First-principles data

## rutile SnO2 (P42/mnm)
PBE+D3(BJ) results
unit cell volume (Z = 2): 73.74 Å³
volume per atom: 12.29 Å³